Computed values

- ScSn3 (space group Pm-3m): r2SCAN meta-GGA principal plasma energy ratio ħω_p,mid/ħω_p,max 1, α_sol (flat surface) 25 %, visible light transmittance of a film 10 nm thick 14 %, plasmonic quality factor −ε1/ε2 at 633 nm 0.53, optical reflectance for 633 nm light 70 %, reflectance difference between polarizations at 633 nm 0 points
- Ca4Au5Ge3 (space group Cm): r2SCAN meta-GGA principal plasma energy ratio ħω_p,mid/ħω_p,max 0.56, α_sol (flat surface) 46 %, visible light transmittance of a film 10 nm thick 28 %, plasmonic quality factor −ε1/ε2 at 633 nm 0.11, optical reflectance for 633 nm light 53 %, reflectance difference between polarizations at 633 nm 16 points
- TmTaB4 (space group Pbam): r2SCAN meta-GGA principal plasma energy ratio ħω_p,mid/ħω_p,max 0.71, α_sol (flat surface) 52 %, visible light transmittance of a film 10 nm thick 27 %, plasmonic quality factor −ε1/ε2 at 633 nm 0.00, optical reflectance for 633 nm light 45 %, reflectance difference between polarizations at 633 nm 1 points
- La4InO3 (space group P6_3/mmc): r2SCAN meta-GGA principal plasma energy ratio ħω_p,mid/ħω_p,max 1, α_sol (flat surface) 38 %, visible light transmittance of a film 10 nm thick 49 %, plasmonic quality factor −ε1/ε2 at 633 nm 0.64, optical reflectance for 633 nm light 57 %, reflectance difference between polarizations at 633 nm 16 points
- TiSeCl (space group Pnma): r2SCAN+D4 (remark: only rough, in a semimetal) principal plasma energy ratio ħω_p,mid/ħω_p,max 0.12
- L12 TiIr3 (space group Pm-3m): r2SCAN meta-GGA principal plasma energy ratio ħω_p,mid/ħω_p,max 1, α_sol (flat surface) 37 %, visible light transmittance of a film 10 nm thick 9 %, plasmonic quality factor −ε1/ε2 at 633 nm 0.00, optical reflectance for 633 nm light 58 %, reflectance difference between polarizations at 633 nm 0 points
- Zr6In2N (space group Fm-3m): r2SCAN meta-GGA principal plasma energy ratio ħω_p,mid/ħω_p,max 1, α_sol (flat surface) 45 %, visible light transmittance of a film 200 nm thick 0.00 %, plasmonic quality factor −ε1/ε2 at 555 nm 0.00, optical reflectance for 555 nm light 48 %, reflectance difference between polarizations at 555 nm 0 points